Simulation summary

- Ta6W (C2/m), +4.5% biaxial strain in the (010) plane: DFT-PBEsol DOS within ~0.2 eV of EF 1.111 states/eV per atom, strain energy per atom 51.50 meV atom⁻¹, average of the two in-plane principal stresses (tension taken as positive) 10.31 GPa
- Mo4CuGa (I422), on the lattice of Ta4CuGa: DFT-PBEsol DOS within ~0.2 eV of EF 0.714 states/eV per atom, direction-averaged ωp 2.593 eV, in-plane Drude plasma frequency 2.399 eV, unscreened plasma frequency along c 2.943 eV, orientation-averaged ρλ product 22.24 10⁻¹⁶ Ω m², ρλ perpendicular to the c-axis 24.57 10⁻¹⁶ Ω m²
- CuPSe (No. 31): DFT (r2SCAN) DOS within ~0.2 eV of EF 0.394 states/eV per atom
- LuRhPtAu (No. 47), lattice fixed to that of ScRhPtAu: SCAN DOS within ~0.2 eV of EF 0.700 states/eV per atom, mean magnitude of the group velocity on the Fermi surface 3.659 10⁵ m/s
- SrSi2 (No. 164): TPSS DOS within ~0.2 eV of EF 0.193 states/eV per atom, mean magnitude of the group velocity on the Fermi surface 6.483 10⁵ m/s
- CaPdAl2Ge (No. 107): optB86b-vdW DOS within ~0.2 eV of EF 0.257 states/eV per atom
- Nb3In (No. 123), (110) surface, 12.0 Å thick film: OFR2 DOS within ~0.2 eV of EF 0.878 states/eV per atom
- TiTaMoCo (No. 44): SOGGA11 DOS within ~0.2 eV of EF 1.184 states/eV per atom, mean magnitude of the group velocity on the Fermi surface 2.608 10⁵ m/s, degree of spin polarisation around EF 3.15 %, maximum spin magnetic moment on a single atom 0.179 μ_B
- Gd4PtHg2Ga (No. 47), -0.75% [010] uniaxial strain: DFT (r2SCAN) DOS within ~0.2 eV of EF 0.748 states/eV per atom, degree of spin polarisation around EF 23.02 %, maximum spin magnetic moment on a single atom 7.218 μ_B, strain energy per atom 0.103 meV atom⁻¹, uniaxial stress (+ tensile, − compressive) -0.246 GPa
- Sr2IrO3 (Immm), on the lattice of Ba2IrO3: hybrid DFT (HSE06) DOS within ~0.2 eV of EF 0.237 states/eV per atom
- Au2Cu3 (No. 139), external pressure of 6 GPa: DFT (r2SCAN) DOS within ~0.2 eV of EF 0.271 states/eV per atom
- Lu2In2S (R-3m): hybrid DFT (HSE06) DOS within ~0.2 eV of EF 0.443 states/eV per atom